Calculated properties

With DFT-r2SCAN, we obtain for the (101) surface of Sr7PdGa16Te16Se16 (P2) a surface energy γ of 0.23 J/m². With DFT-r2SCAN, we obtain for the (301) surface of FeIrO4 (I41md) a surface energy γ of 1.44 J/m². With DFT-PBEsol, we obtain for a (100)-oriented tetragonal LaCu₂P₂ surface (P4/nmm) (6.3 Å thick film) a surface energy γ of 1.02 J/m². Calculations on a (101̄0)-oriented hexagonal perovskite Ba₃MgIr₂O₉ surface with DFT-r2SCAN yield a surface energy γ of 0.98 J/m². Calculations on the (10-13) surface of MoIr3 (P63/mmc) with DFT-r2SCAN yield a surface energy γ of 3.08 J/m². With r2SCAN+rVV10, we obtain for a (112̄0)-oriented rhombohedral Y₃Pd₂ surface (R3̄) a surface energy γ of 1.27 J/m². Calculations on a (112̄0)-oriented trigonal NaTl₂CrCl₆ surface (P3̄m1) (13.8 Å thick film) with PET-OMat-S (machine-learned potential) yield a surface energy γ of 0.07 J/m². Calculations on a (111)-oriented cubic CsLiCrO₄ surface (F4̄3m) (spin polarization neglected) with DFT-r2SCAN (remark: may be polar) yield a surface energy γ of 0.46 J/m².